First-principles data

Sr5Ag3 in I4/mcm; r2SCAN; visible light transmission (VLT) through a 10 nm film: 52 %; hyperbolic bandwidth: 0.00 eV; avg. Im ε_inter for λ from 800 to 2500 nm: 35
SrSc2S3 in P-3m1; r2SCAN; visible light transmission (VLT) through a 10 nm film: 84 %; hyperbolic bandwidth: 0.56 eV; avg. Im ε_inter for λ from 800 to 2500 nm: 16
SrAu in Cmcm; r2SCAN; visible light transmission (VLT) through a 10 nm film: 57 %; hyperbolic bandwidth: 0.00 eV; avg. Im ε_inter for λ from 800 to 2500 nm: 22
Sc2PTe in R3m; r2SCAN; visible light transmission (VLT) through a 10 nm film: 35 %; hyperbolic bandwidth: 0.46 eV; avg. Im ε_inter for λ from 800 to 2500 nm: 3.9
Sr2CaAg9 in R-3m; r2SCAN; visible light transmission (VLT) through a 10 nm film: 50 %; hyperbolic bandwidth: 0.00 eV; avg. Im ε_inter for λ from 800 to 2500 nm: 44
LaC2 in C2/c; r2SCAN; visible light transmission (VLT) through a 10 nm film: 79 %; hyperbolic bandwidth: 0.00 eV; avg. Im ε_inter for λ from 800 to 2500 nm: 12